Computed values

With PET-MAD-S 1.6 (machine-learned potential), we obtain for ZrCoBi (space group No. 216) a unit-cell volume of 235.3 Å³ and a number of atoms in the cell of 12.

Calculations on Be₄Fe₃RuSi₄ (space group No. 44) with r2SCAN yield a unit cell volume (Z = 2) of 239.8 Å³.

Calculations on HfZr₂Ru₃ (space group No. 123) with MS0 yield a volume of the unit cell of 102.1 Å³ and a number of atoms in the cell of 6.

Calculations on Li₂ZrO₃ (space group No. 63) with r2SCAN yield a volume of the conventional unit cell (Z = 4) of 238.8 Å³.